Computed values

## BaMg2P2O8 [P-3]
GGA-PBEsol results
unit cell volume (Z = 1): 198.3 Å³

## Cs2Na2HgSb2 [R-3m]
r²SCAN results
conventional cell volume (hexagonal axes): 947.4 Å³
number of atoms in the cell: 21

## In [Pm-3m]
SCAN results
unit cell volume: 27.30 Å³
number of atoms in the cell: 1
volume per atom: 27.30 Å³

## Al2SrH2 [P-3m1]
r²SCAN results
volume of the conventional unit cell: 84.25 Å³
number of formula units Z: 1

## Fe2MnSi [Fm-3m]
HSEsol results
volume of the conventional unit cell (Z = 4): 195.5 Å³

## Mg3PBr3 [Pm]
SCAN results
volume of the unit cell (Z = 1): 205.0 Å³

## aluminum oxyfluoride [Pnma]
HSE results
cell volume (Z = 4): 121.2 Å³
volume per atom: 10.10 Å³

## Ge2Pb9C5 [R3m]
GGA-PBEsol results
conventional cell volume (hexagonal axes, Z = 3): 1033 Å³

## rock-salt calcium selenide
GGA-PBEsol results
volume of the unit cell (Z = 4): 202.9 Å³
volume per atom: 25.36 Å³

## ScTlCl2F4 [C2/m]
PET-MAD-S 1.6 (machine-learned potential) results
unit cell volume: 286.0 Å³
number of formula units Z: 2
volume per atom: 17.87 Å³

## AlIn2Sb3 [P3m1]
GGA-PBE results
cell volume V: 207.4 Å³
number of atoms in the cell: 6
volume per atom: 34.56 Å³

## lutetium arsenate [P4/nbm]
r²SCAN results
unit cell volume (12 atoms): 134.4 Å³

## InPt4Er [F-43m]
r²SCAN results
conventional cell volume: 432.2 Å³
number of formula units Z: 4
volume per atom: 18.01 Å³

## CoW15 [Pm-3m]
GGA-PBEsol results
volume of the unit cell (Z = 1): 247.1 Å³
volume per atom: 15.44 Å³

## TaZrHfN3 [P3m1]
GGA-PBE results
unit cell volume (12 atoms): 138.1 Å³

## Zn2Y2GeSi [Pmmn]
r²SCAN results
unit cell volume (12 atoms): 238.3 Å³

## ScB2N3 [Amm2]
rev-vdW-DF2 results
unit cell volume: 225.7 Å³
number of atoms in the cell: 24

## HfZr3Ge2 [Fmm2]
r²SCAN results
volume of the conventional unit cell: 475.9 Å³
number of formula units Z: 4

## rhombohedral bismuth selenide [R-3m]
GGA-PBE results
unit cell volume (hexagonal axes, Z = 3): 481.6 Å³

## ZnSr2O2I2 [C2/m]
PBEsol+D3(BJ) results
cell volume V (Z = 2): 319.2 Å³

## SnCuAg2S4 [I-4]
GGA-PBEsol results
cell volume V: 343.5 Å³
number of formula units Z: 2
volume per atom: 21.47 Å³

## NbW7 [P-4m2]
PET-OMat-S (machine-learned potential) results
unit cell volume: 133.4 Å³
number of atoms in the cell: 8
volume per atom: 16.68 Å³

## AgLiTe [Cmme]
HSE results
cell volume (12 atoms): 331.3 Å³

## NbTi5N6 [P-3m1]
SevenNet-l3i5 (machine-learned potential) results
unit-cell volume (Z = 1): 118.0 Å³